Simulation summary

Ba5Ca3Nb9O27 (space group R3, rhombohedral)
functional: r2SCAN
lowest plasma frequency of any direction: 3.63 eV
highest plasma frequency of any direction: 3.65 eV
root-mean-square Fermi velocity: 5.56 10⁵ m/s
resistivity times mean free path: 21.2 10⁻¹⁶ Ω m²
resistivity times mean free path, along the best axis: 21.2 10⁻¹⁶ Ω m²
resistivity times mean free path, along the worst axis: 21.2 10⁻¹⁶ Ω m²

Ba2Cd2P (space group R-3m, rhombohedral)
functional: r2SCAN
lowest plasma frequency of any direction: 1.30 eV
highest plasma frequency of any direction: 3.36 eV
root-mean-square Fermi velocity: 4.52 10⁵ m/s
resistivity times mean free path: 31.7 10⁻¹⁶ Ω m²
resistivity times mean free path, along the best axis: 22.5 10⁻¹⁶ Ω m²
resistivity times mean free path, along the worst axis: 173.6 10⁻¹⁶ Ω m²

NbNi4 (space group I4/m, tetragonal)
functional: PBE
lowest plasma frequency of any direction: 2.77 eV
highest plasma frequency of any direction: 2.84 eV
root-mean-square Fermi velocity: 1.72 10⁵ m/s
resistivity times mean free path: 12.2 10⁻¹⁶ Ω m²
resistivity times mean free path, along the best axis: 11.4 10⁻¹⁶ Ω m²
resistivity times mean free path, along the worst axis: 12.7 10⁻¹⁶ Ω m²

TlZrN2 (space group P63/mmc, hexagonal)
functional: r2SCAN
lowest plasma frequency of any direction: 3.30 eV
highest plasma frequency of any direction: 4.99 eV
root-mean-square Fermi velocity: 4.53 10⁵ m/s
resistivity times mean free path: 14.8 10⁻¹⁶ Ω m²
resistivity times mean free path, along the best axis: 10.2 10⁻¹⁶ Ω m²
resistivity times mean free path, along the worst axis: 19.2 10⁻¹⁶ Ω m²